First-principles data

## tetragonal Mo2 Rh1 (I4/mmm, #139)
r2SCAN meta-GGA results
reflectance (450 nm): 62 %
reflectance (550 nm): 65 %
reflectance (633 nm): 66 %
reflectance (650 nm): 66 %

## Rh4Zn5Ge (C2/m)
r2SCAN meta-GGA results
reflectance (450 nm): 48 %
reflectance (550 nm): 53 %
reflectance (633 nm): 55 %
reflectance (650 nm): 55 %